DFT results

Formula  Symmetry  System  experimental value  Theory  Remark  Result
La₂Au₃Al₄Si  #115  -  -  r2SCAN  -  electron occupation of the 5d subshell per lanthanum atom 2.3; occupied La 5d band center relative to the Fermi level -2.35 eV; electron occupation of the 4f subshell per lanthanum atom 0.2; occupied La 4f band center relative to the Fermi level -1.96 eV; electron occupation of the 5d subshell per gold atom 9.5; occupied Au 5d band center relative to the Fermi level -5.54 eV
tetragonal lanthanum oxychloride  #129  at 600 K  -  r2SCAN  -  κL 2.6 W/mK; lattice thermal conductivity without isotope scattering 2.6 W/mK; polycrystalline lattice thermal conductivity (100 nm grain size) 2.3 W/mK; phonon thermal diffusivity 1.3 mm²/s; CV/V 2.04 MJ/(m³ K); heat-capacity-weighted anharmonic phonon linewidth as a percentage of frequency 4.4
Pd₄AgAu₂  #12  -  -  SCAN+rVV10  -  N(E) within ~0.4 eV of EF 1.022 states/eV per atom
PtAg2  P2/m  (100) surface, 6.9 Å film  -  HSE06  -  E_vac − EF 4.77 eV
ilmenite-type ZnTiO3  R-3  -  band gap = 3.1 eV  HSE06  -  theoretical E_gap 4.77 eV
RuPtO4  Cmmm  +2.4% biaxial strain in the (001) plane  -  PBEsol  -  frequency of the lowest Γ-point optical mode (negative values denote imaginary frequencies) 119.0 cm⁻¹
Cd4SeS3  Pmn21  S vacancy, site 4b at 0.25 0.33 0.11, in the growth that favours it most  -  r2SCAN+rVV10 with HSE06 band edges  further charges may be stable  defect formation energy at the valence band maximum (q = +2) -0.75 eV; defect formation energy at the valence band maximum (q = +1) 0.70 eV; defect formation energy at the valence band maximum (q = 0) 1.23 eV
PdAu₄Al  #38  -  -  r2SCAN  -  shear modulus μ 22.0 GPa; Young's modulus 63.0 GPa; Poisson ratio (ν) 0.43; ρ_calc 15.5 g/cm3; bulk modulus 156 GPa; universal anisotropy index (5G_V/GR + KV/KR − 6) 2.2